Calculated properties

* Am3LaN4 [Cmmm, #65]: r2SCAN theoretical band gap E_g of the nonmetallic spin channel 1.03 eV
* V2SnO6 [C2/m, #12]: r2SCAN theoretical band gap E_g of the nonmetallic spin channel 2.94 eV
* UCe6S12 [R-3, #148]: r²SCAN+rVV10 theoretical band gap E_g of the nonmetallic spin channel 2.42 eV
* MnAlO4 [I41md]: r²SCAN+U theoretical band gap E_g of the nonmetallic spin channel 2.61 eV
* SrCaF5 [P4/mmm]: r2SCAN theoretical band gap E_g of the nonmetallic spin channel 8.70 eV